Task: estimate the r2SCAN+D3(BJ) result for trigonal ZrSi3S8 (space group P-3m1).
Answer: volume of the unit cell (Z = 1) 232.2 Å³

Q: What does LDA give for Ba4SrAu2O8 (space group I4/mmm)?
A: The unit cell volume is 483.0 Å³, the number of atoms in the cell is 30 and the volume per atom is 16.10 Å³.